Simulation summary

SSe₂Ta (Cmcm) was studied in hybrid DFT (HSE06), where its calculated band gap with SOC equals 0.00 eV. BiIrS2 (P3m1) was studied in r2SCAN+rVV10, where its calculated band gap with SOC equals 0.00 eV. A disordered solid solution of CdGeAsP (I-42d) was studied in hybrid DFT (HSE06), where its calculated band gap with SOC equals 1.07 eV and its calculated band gap bowing parameter equals 0.17 eV. Pd8Al2Sn (Immm) was studied in DFT (r2SCAN), where its calculated band gap with SOC equals 0.00 eV. Within r2SCAN+rVV10, BaAgCmTe₃ (Cmcm) is found to have a calculated band gap with SOC of 0.89 eV. InNRuSr₂ (P4/mmm) was studied in hybrid DFT (HSE06), where its calculated band gap with SOC equals 0.00 eV. Within DFT (r2SCAN), BaSr4Pt (C2/c) is found to have a calculated band gap with SOC of 0.00 eV. Within DFT (r2SCAN), Ag₁₁Sb₃ (Amm2) is found to have a calculated band gap with SOC of 0.00 eV. Within DFT (r2SCAN), Au₂Sc₇Se₂ (Imm2) is found to have a calculated band gap with SOC of 0.00 eV. A disordered solid solution of Ge₀.₉₂₉Hf₀.₀₇₁O₂ (P4₂/mnm) was studied in hybrid DFT (HSE06), where its calculated band gap with SOC equals 3.75 eV and its calculated band gap bowing parameter equals 1.88 eV. C₂Hf₂Ta (C2/c) was studied in DFT (r2SCAN), where its calculated band gap with SOC equals 0.00 eV. Within hybrid DFT (HSE06), Bi₂GaLa (P2₁/m) is found to have a calculated band gap with SOC of 0.00 eV. Within DFT (r2SCAN), AlAuNb (P6₃/mmc) is found to have a calculated band gap with SOC of 0.00 eV. AlAuSr (P6₃/mmc) was studied in DFT (r2SCAN), where its calculated band gap with SOC equals 0.00 eV. Within r2SCAN+rVV10, GdHI (R-3m) is found to have a calculated band gap with SOC of 0.00 eV. Ge₂Pt₃ (Pnma) was studied in DFT (r2SCAN), where its calculated band gap with SOC equals 0.00 eV.